Simulation summary

## CsLaTe2 (R-3m)
HSEsol results
calculated smallest direct gap: 2.668 eV

## CsSnBrCl2 (#140)
r2SCAN+rVV10 results
electron density of states mass: 0.43 m_e
effective density of conduction states at 300 K: 7.2e+18 per cm³
distance to the next conduction band: 0.47 eV
hole mass: 0.13 m_e
hole density of states mass: 0.13 m_e
effective density of valence states at 300 K: 1.2e+18 per cm³

## Hf3Ni2Pd2P4 (Pm)
DFT (r2SCAN) results
states at Fermi level with spin-orbit coupling: 0.14 per eV per atom

## Cu2ZnGeTeS3 (Cm)
hybrid DFT (HSE06) results
formation energy: -0.48 eV per atom

## tungsten trioxide (#113)
DFT (r2SCAN) results
distance to the next valence band: 0.00 eV

## SrZrO3–Ca0.5Pb0.5HfO3 heterointerface, strained to SrZrO3 (001)
a dielectric-dependent hybrid+SOC results
remark: this method failed a lab check: barrier for electrons
electron barrier from the first layer into the second: -0.124 eV

## ScAg2Ga (#123)
DFT (PBEsol) results
volume: 17.9 Å³ per atom

## C5H5CuN6O (P21/c)
r2SCAN+rVV10 results
energy above hull: 271 meV/atom
cohesive energy: 4.80 eV/atom
density: 2.11 g/cm³

## CsNa2I3 (#164)
DFT (PBEsol) results
lowest optical phonon at the zone centre (negative if imaginary): 37.86 cm⁻¹
mean electronic relative permittivity: 3.326
long-wavelength refractive index (mean over directions): 1.824
birefringence (extraordinary less ordinary index): 0.031

## Sc12Co6Ag (#204)
DFT (r2SCAN) results
electrons per atom (filled shells, Sc 3d): 1.9
band centre from the Fermi level (filled shells, Sc 3d): -1.44 eV
electrons per atom (filled shells, Co 3d): 8.0
band centre from the Fermi level (filled shells, Co 3d): -1.92 eV
electrons per atom (filled shells, Ag 4d): 9.7
band centre from the Fermi level (filled shells, Ag 4d): -5.04 eV

## 4H-tin diselenide, electrons
r2SCAN+SOC results
remark: The undoped crystal's own electrons and holes change the coefficient by 10 μV/K or more up to 10¹⁸ per cm³ at 600 K and up to 10¹⁹ at 900 K, and the second set's often at heavier doping and lower temperature too. Those values hang on the gap, and on giving electrons and holes the same relaxation time. r2SCAN usually makes a gap too narrow. HSE06 gives these bands a gap of 1.03 eV
highest power factor over relaxation time (300 K): 8.0 ×10¹⁰ W/(m K² s)
highest power factor over relaxation time (600 K): 22 ×10¹⁰ W/(m K² s)
highest power factor over relaxation time (900 K): 42 ×10¹⁰ W/(m K² s)

## CuPN2 (I-42d), +2.4% biaxial strain in the (001) plane, other dimensions held
DFT (PBEsol) results
onset of strong absorption (10 per μm): 2.925 eV
reflectance at 589 nm: 23.67 %
refractive index at 589 nm: 2.895
extinction coefficient at 589 nm: 0.033
refractive index at 193 nm: 2.479
extinction coefficient at 193 nm: 0.877

## ScHfIn2 (#123)
DFT (r2SCAN) results
states at the Fermi level per eV per atom of its element (Sc 3d): 0.73
states at the Fermi level per eV per atom of its element (Hf 5d): 0.86
states at the Fermi level per eV per atom of its element (In 5s): 0.021
states at the Fermi level per eV per atom of its element (In 5p): 0.17

## LaZnPO (#129), holes
HSE06+SOC results
Seebeck coefficient at 900 K (doping 1e+18 per cm³): 692 μV/K
Seebeck coefficient at 900 K (doping 1e+19 per cm³): 494 μV/K
Seebeck coefficient at 900 K (doping 1e+20 per cm³): 298 μV/K
Seebeck coefficient at 900 K (doping 1e+21 per cm³): 115 μV/K

## Cr3W3Ge2 (#155)
MACE-MPA-0 (machine-learned potential) results
lowest optical phonon at the zone centre (negative if imaginary): 90.85 cm⁻¹

## EuOs4B4 (#86)
DFT (r2SCAN) results
shear modulus: 112 GPa
Young's modulus: 293 GPa
Poisson ratio: 0.31
density: 13.9 g/cm³
hydrostatic bulk modulus: 258 GPa
universal anisotropy index: 0.38